Computed values

Compound; Space group; Functional; Result
Pb7S2Se2Te3; C2/m; PET-OMAD-S (machine-learned potential); "conventional cell volume 832.0 Å³; number of formula units Z 2"
In2Si2O7; C2/m; SevenNet-l3i5 (machine-learned potential); "conventional cell volume 273.1 Å³; number of atoms in the cell 22"
ordered CsK0.5Rb0.5S3; Cm; r2SCAN; "conventional cell volume 637.6 Å³; number of atoms in the cell 20"
HfGeO4; Pc; PBE; "conventional cell volume 128.4 Å³; number of formula units Z 2"
MgCrAs; P4/nmm; r2SCAN; conventional cell volume (Z = 2) 106.0 Å³
La3Zn2Ga; P4/mmm; r2SCAN; "conventional cell volume 159.6 Å³; number of formula units Z 1"
CdSnSeTe; Ima2; LDA; conventional cell volume (Z = 4) 422.4 Å³
Ni2Ge; P63/mmc; PET-OMat-S (machine-learned potential); "conventional cell volume 71.08 Å³; number of formula units Z 2; volume per atom 11.85 Å³"